First-principles data

| formula | space group | functional | imaginary part of the dielectric constant due to interband transitions at 3 eV | imaginary part of the dielectric constant due to interband transitions at 5 eV |
|---|---|---|---|---|
| ZnRu₄Ti₃ | R-3m, No. 166 | DFT (r2SCAN) | 29 | 12 |